Computed values

With r2SCAN+rVV10, we obtain for Ca2Cu intermetallic (Pnma) a net moment of 0.00 μB/formula unit.
Calculations on scandium indium oxide (Sc3In5O12) (R-3) with r²SCAN yield a magnetic moment per formula unit of 0.00 μB.
With r2SCAN+rVV10, we obtain for Mo3Bi (P2/m) a total spin moment per formula unit of 0.00 μB.
Calculations on K2CaUS4 (P2/m) with r2SCAN+rVV10 yield a M_tot per f.u. of 2.0 μ_B.
Calculations on aluminum carbide (Al4C3) (Fd-3m) with r²SCAN yield a total magnetic moment of 0.00 μB per formula unit.
Calculations on L12 FePd3 with r2SCAN+rVV10 yield a total spin moment per formula unit of 4.42 μB.
With SOGGA11, we obtain for VCr2Co3Rh2 intermetallic (C2/m) a total magnetic moment per formula unit of 0.36 μB.
With vdW-DF2, we obtain for TbPtP (P-6m2) (remark: other calculations of this phase find no net moment) a magnetic moment of 5.81 μB per formula unit.
Calculations on thulium sulfide (Tm2S3) (P6_322) with r²SCAN (remark: 4f moments left out) yield a total spin moment of 0.00 μB/formula unit.
With r²SCAN, we obtain for lithium tantalum nitride (LiTa2N3) (P6_3/mcm) a total magnetic moment of 0.00 μB/formula unit.
With r2SCAN+rVV10, we obtain for PdGeS3 (C2/m) a magnetic moment per formula unit of 0.00 μB.
With r2SCAN+rVV10, we obtain for lutetium tin oxide (Lu2SnO4) (I4/m) a M_tot per f.u. of 0.00 μ_B.
With r2SCAN+U, we obtain for barium bismuth cobalt oxide (Ba2BiCoO5) (Pma2) a total magnetic moment of 0.00 μB/formula unit.
With r²SCAN, we obtain for NdWN3 (Pca21) (remark: 4f moments left out) a magnetic moment of 0.00 μB/formula unit.
With r2SCAN+D4, we obtain for AlPBr5Cl3 (R3) a net moment per formula unit of 0.00 μB.
Calculations on barium hafnium vanadium oxide (BaHfV2O8) (C2/m) with r²SCAN yield a net moment per formula unit of 0.00 μB.